A W dopant on an Al site in Al₂SiO₅ glass (mean over sites) was studied in HSE06 (remark: this method missed its lab check; a learned potential made the glass; HSE06 spreads holes too much in silica), where its vertical level above valence band (charge 0 to +1) equals 1.82 eV, its vertical level below conduction band (charge 0 to +1) equals 3.92 eV, its vertical level above valence band (charge -1 to 0) equals 2.97 eV and its vertical level below conduction band (charge -1 to 0) equals 2.77 eV.
Sc on Ta's site in amorphous Ta2O5 (mean over sites) was studied in HSE06 (remark: this method missed its lab check; a learned potential made the glass; only 1 of 6 sites gave a value), where its vertical level above valence band (charge -2 to -1) equals 0.10 eV and its vertical level below conduction band (charge -2 to -1) equals 4.75 eV.
Interstitial F in SnO₂ glass (mean over sites) was studied in HSE06 (remark: this method missed its lab check; a learned potential made the glass; often inside a band), where its vertical level above valence band (charge 0 to -1) equals 3.00 eV and its vertical level below conduction band (charge 0 to -1) equals -0.71 eV.
Interstitial H in ZrO₂ glass (mean over sites) was studied in HSE06 (remark: this method missed its lab check; a learned potential made the glass), where its vertical level above valence band (charge -1 to 0) equals 0.35 eV and its vertical level below conduction band (charge -1 to 0) equals 4.86 eV.
Within HSE06, interstitial Pt in Al₂O₃ glass (mean over sites) (remark: this method missed its lab check; a learned potential made the glass) is found to have a vertical level above valence band (charge +3 to +2) of 2.03 eV, a vertical level below conduction band (charge +3 to +2) of 3.43 eV, a vertical level above valence band (charge +2 to +1) of 4.57 eV, a vertical level below conduction band (charge +2 to +1) of 0.89 eV, a vertical level above valence band (charge +1 to +2) of 0.11 eV and a vertical level below conduction band (charge +1 to +2) of 5.35 eV.
A Mg dopant on a Si site in SiO₂ glass (mean over sites) was studied in HSE06 (remark: this method missed its lab check; a learned potential made the glass; HSE06 spreads holes too much in silica; often inside a band), where its vertical level above valence band (charge 0 to -1) equals 7.59 eV and its vertical level below conduction band (charge 0 to -1) equals -0.10 eV.
Within HSE06, a Cr dopant on a La site in La₂O₃ glass (mean over sites) (remark: this method missed its lab check; a learned potential made the glass) is found to have a vertical level above valence band (charge -1 to 0) of 1.38 eV and a vertical level below conduction band (charge -1 to 0) of 3.38 eV.
A Co dopant on an Al site in Al₂HfO₅ glass (mean over sites) was studied in HSE06 (remark: this method missed its lab check; a learned potential made the glass; only 1 of 6 sites gave a value), where its vertical level above valence band (charge 0 to +1) equals -0.04 eV and its vertical level below conduction band (charge 0 to +1) equals 5.92 eV.
A Ba dopant on a La site in La₂Si₂O₇ glass (mean over sites) was studied in HSE06 (remark: this method missed its lab check; a learned potential made the glass), where its vertical level above valence band (charge 0 to -1) equals 3.05 eV and its vertical level below conduction band (charge 0 to -1) equals 2.83 eV.
A F dopant on an O site in LaAlO₃ glass (mean over sites) was studied in HSE06 (remark: this method missed its lab check; a learned potential made the glass; only 3 of 6 sites gave a value), where its vertical level above valence band (charge -1 to 0) equals 2.54 eV and its vertical level below conduction band (charge -1 to 0) equals 2.69 eV.
A C dopant on a Si site in Si₃N₄ glass (mean over sites) was studied in HSE06 (remark: this method missed its lab check in oxides; a learned potential made the glass), where its vertical level above valence band (charge -1 to 0) equals 1.58 eV and its vertical level below conduction band (charge -1 to 0) equals 2.65 eV.
Within HSE06, C on O's site in amorphous SrTiO3 (mean over sites) (remark: this method missed its lab check; a learned potential made the glass) is found to have a vertical level above valence band (charge +2 to +1) of 4.10 eV, a vertical level below conduction band (charge +2 to +1) of 0.71 eV, a vertical level above valence band (charge +1 to +2) of 1.54 eV, a vertical level below conduction band (charge +1 to +2) of 3.27 eV, a vertical level above valence band (charge +1 to 0) of 4.45 eV and a vertical level below conduction band (charge +1 to 0) of 0.39 eV.